HSE06 + spin-orbit coupling predicts that p-type transport in beta-arsenic telluride (R-3m) has a Seebeck coefficient S at T = 300 K and doping concentration 1e+18 cm⁻³ of 451 uV/K, a Seebeck coefficient S at T = 300 K and doping concentration 1e+19 cm⁻³ of 258 uV/K, a Seebeck coefficient S at T = 300 K and doping concentration 1e+20 cm⁻³ of 104 uV/K and a Seebeck coefficient S at T = 300 K and doping concentration 1e+21 cm⁻³ of 45 uV/K.
r2SCAN+rVV10 predicts that ZnIrBa2N (P4/mmm) has a plasma energy of 4.32 eV, an rms Fermi velocity ⟨v_F²⟩^(1/2) of 6.36 ×10⁵ m/s, a figure of merit ρ0λ of 17.6 ×10⁻¹⁶ Ω m², a min. plasma freq. of 4.21 eV, a largest principal plasma frequency of 4.53 eV and a product of bulk resistivity and mean free path (ρ0λ) along the optimal axis of 16.3 ×10⁻¹⁶ Ω m².
r2SCAN meta-GGA gives Zr2CSe (R3m) a bulk modulus B of 160 GPa.
r2SCAN meta-GGA gives Mo2BC (Cmcm) an absorption cross section per unit volume of a small sphere in water from 400 to 700 nm of 9.7 μm²/μm³ and an absorption cross section per unit volume of a small sphere in water from 700 to 1350 nm of 3.5 μm²/μm³.
RPA, on RPBE's structures gives Zn4AuRh3(001) (Pmmm) a RPA adsorption energy of H of -0.58 eV, a RPA adsorption energy of CO of -1.63 eV and a RPA adsorption energy of H relative to that of CO of 1.05 eV.
HSE06 + spin-orbit coupling predicts that Al0.1875Ga0.8125N/In0.125Al0.875N on AlN(0001) has a conduction band offset of In0.125Al0.875N with respect to Al0.1875Ga0.8125N of 0.365 eV, a computed Eg(Al0.1875Ga0.8125N) of 3.693 eV and a computed Eg(In0.125Al0.875N) of 4.462 eV.
r2SCAN meta-GGA gives RuBaO4 (P2_1/c) an elastic stiffness C11 of 107 GPa, an elastic stiffness C12 of 25.2 GPa, an elastic stiffness C13 of 24.4 GPa, an elastic stiffness C22 of 90.0 GPa, an elastic stiffness C23 of 29.3 GPa and an elastic stiffness C33 of 86.0 GPa.
r2SCAN meta-GGA predicts that Bi2PrO4I (P4/mmm) (at 300 K) has a median speed of the phonons responsible for heat conduction along the hardest heat-flow direction of 1.7 km s⁻¹ and a median relaxation time of heat-carrying phonons along the lowest-κ direction of 33 ps.